Calculated properties

- fcc Ni(100) grown on tetragonal WO$_{3}$(001): r²SCAN+rVV10 shortest distance across the interface 2.02 Å, interface dipole Δ -0.955 eV
- face-centered cubic Pb(110) grown on rhombohedral GeTe(11$\bar{2}$0): r²SCAN+rVV10 shortest distance across the interface 2.93 Å, interface dipole Δ -0.663 eV
- Fm-3m HfN(100) on P42/mnm MgF2(100): r²SCAN+rVV10 shortest distance across the interface 2.12 Å, interface dipole Δ -1.42 eV
- P63/mcm Ta5N6(0001) on P42/mnm GeO2(101): r²SCAN+rVV10 shortest distance across the interface 1.90 Å
- Fd-3m TiW(111) [bcc (111)] on I-42m Cu2WS4(001): r²SCAN+rVV10 shortest distance across the interface 2.31 Å, interface dipole Δ -1.08 eV
- Fm-3m Ag(100) on F-43m BAs(100), fit 4: r²SCAN+rVV10 shortest distance across the interface 2.43 Å
- tetragonal Nb$_{3}$Si$_{2}$(110) grown on tetragonal CsAgO(110): r²SCAN+rVV10 shortest distance across the interface 1.88 Å, interface dipole Δ 3.29 eV
- cubic La(111) grown on cubic SiGe(110): r²SCAN+rVV10 shortest distance across the interface 2.82 Å, interface dipole Δ -1.36 eV
- tetragonal PdHg(110) grown on tetragonal Bi$_{2}$O$_{2}$Te(101): r²SCAN+rVV10 shortest distance across the interface 2.63 Å
- Fd-3m LaMg2(110) on I-43d Bi4Si3O12(110): r²SCAN+rVV10 shortest distance across the interface 1.90 Å, interface dipole Δ -0.67 eV
- Pnma Pt2Ge3(100) on P63mc CdS(10-10): r²SCAN+rVV10 shortest distance across the interface 2.36 Å
- cubic InSb(110) grown on skutterudite CoSb$_{3}$(110): r²SCAN+rVV10 shortest distance across the interface 2.49 Å
- CrSi2-type NbGe$_{2}$(10$\bar{1}$0) grown on tetragonal LaOF(100): r²SCAN+rVV10 shortest distance across the interface 1.93 Å, interface dipole Δ 1.74 eV
- B2 NdHg(111) grown on monoclinic Nb$_{2}$O$_{5}$(100): r²SCAN+rVV10 shortest distance across the interface 2.31 Å, interface dipole Δ -2.23 eV
- P3221 SiO2(01-11) on P21/c La2SiO5(100), fit 3: r²SCAN+rVV10 shortest distance across the interface 1.62 Å
- orthorhombic RuB$_{2}$(110) grown on orthorhombic Sb$_{2}$S$_{3}$(100): r²SCAN+rVV10 shortest distance across the interface 1.89 Å, interface dipole Δ 0.84 eV
- cubic YB$_{12}$(110) grown on orthorhombic Si$_{2}$N$_{2}$O(110): r²SCAN+rVV10 shortest distance across the interface 1.56 Å, interface dipole Δ 1.26 eV
- fcc Cu(100) grown on cubic RuS$_{2}$(100): r²SCAN+rVV10 shortest distance across the interface 2.27 Å, interface dipole Δ 0.0538 eV
- hexagonal Zr$_{5}$Al$_{3}$C(10$\bar{1}$1) grown on trigonal Sm$_{2}$O$_{2}$Se(01$\bar{1}$1): r²SCAN+rVV10 shortest distance across the interface 1.82 Å, interface dipole Δ 0.849 eV
- TiO$_{2}$(101) (I4$_{1}$/amd) grown on SiO$_{2}$(110) (I$\bar{4}$2d): r²SCAN+rVV10 shortest distance across the interface 1.65 Å
- face-centered cubic Pt(111) grown on cubic KBr(100): r²SCAN+rVV10 shortest distance across the interface 2.79 Å, interface dipole Δ 2.01 eV
- C2/m TaSb2(10-1) on Pnma SrIn2O4(100): r²SCAN+rVV10 shortest distance across the interface 1.82 Å, interface dipole Δ 0.11 eV
- orthorhombic Ni$_{2}$Si(101) grown on orthorhombic MgB$_{4}$(100): r²SCAN+rVV10 shortest distance across the interface 1.97 Å
- P63/mmc Re(0001) on P41212 SiO2(101): r²SCAN+rVV10 shortest distance across the interface 2.08 Å, interface dipole Δ -2.00 eV